CaICl [P3m1]; rev-vdW-DF2; total magnetic moment per atom 0.0 μ_B/atom
Li2CuAs [P63/mmc]; r²SCAN; density ρ 4.28 g/cc; E$_{hull}$ (compound itself excluded from the hull) -15 meV/atom; cohesion energy 3.07 eV per atom; total DOS at the Fermi energy 0.08 per eV per atom
Al$_2$Ir [P4/mmm]; GGA-PBE; density of states within about 0.4 eV of the Fermi energy 0.321 states/eV per atom
Bi$_2$Se$_3$ [Pnma], P = 3 GPa; r2SCAN+rVV10 (remark: doubtful); hole effective mass (harmonic mean over directions) 0.535 m₀; vs expt.: Bi2Se3 (R-3m) at ambient pressure: hole mass = 0.125 m_e
Ge$_3$C$_5$ [Cm], P = 6 GPa; GFN1-xTB (tight binding); calculated band-gap energy 0.0 eV
LiSbP2Se6 [R-3]; r²SCAN (remark: without LO-TO splitting); highest optical phonon frequency at Γ 479 cm-1
rutile SnO2 [P42/mnm], +2.25% biaxial strain in the (001) plane, other dimensions held; GGA-PBE; strain energy 12.69 meV/atom; mean in-plane normal stress in the tension-positive convention 7.036 GPa
Al$_2$AsSb [P$\bar{4}$m2]; PBE+D3(BJ) (remark: doubtful); relative permittivity ε$_r$ (electronic contribution, averaged over directions) 10.96; zero-frequency electronic refractive index (directional average) 3.310
Ti$_2$PbC [P6$_3$/mmc]; a learned potential, quasi-harmonic to first order, on a structure that the potential relaxed and DFT didn't; α$_L$ (directional avg., 300 K, ML potential) 8.3 ×10⁻⁶ K⁻¹; average linear CTE (300–1000 K, MLIP) 9.2 ×10⁻⁶ K⁻¹; thermodynamic Grüneisen parameter at 300 K computed with a machine-learned interatomic potential 1.45; α$_V$ K$_T$ (300 K, ML potential) 3.23 MPa/K; linear thermal expansion coefficient along the a axis at 300 K from a machine-learning potential 7.8 ×10⁻⁶ K⁻¹; MLIP-predicted axial thermal expansion coefficient α$_b$ at 300 K 7.8 ×10⁻⁶ K⁻¹
BaGeF6 [R-3m]; GGA-PBE; density ρ 4.61 g/cc; cohesion energy 4.65 eV per atom; vs expt.: density = 4.56 g/cm³
Al$_2$IrO$_6$ [P4$_2$/mnm]; r²SCAN; density ρ 6.67 g/cc; cohesion energy 5.62 eV per atom; total DOS at the Fermi energy 0.126 per eV per atom
HgCl [Fdd2]; r2SCAN+rVV10; density ρ 7.38 g/cc; E$_{hull}$ (compound itself excluded from the hull) 21 meV/atom; cohesion energy 1.75 eV per atom; vs expt.: Hg2Cl2 (I4/mmm): cohesive energy = 631.21 kJ/mol (enthalpy of atomisation at 298.15 K); Hg2Cl2 (calomel, I4/mmm): density = 7.166 g/cm³ (X-ray density)
NbSiC [P4/nmm]; revPBE; E$_f$ -0.1 eV per atom
HBO [I41md]; HSE; calculated E$_g$ (direct) 9.55 eV
BaAuSb$_2$ [P4/nmm]; r2SCAN+rVV10; E$_f$ -0.7 eV per atom
TlAl$_3$P$_2$S$_2$ [I$\bar{4}$m2]; HSE; calculated E$_g$ (direct) 2.57 eV